Computed values

tetragonal SnCaS2 [P4/nmm], relaxed from the Pmn2_1 phase / LDA (VWN) (remark: doubtful: it includes the strain energy of another functional's geometry) / ΔE relative to P21/m: 0.05 meV/atom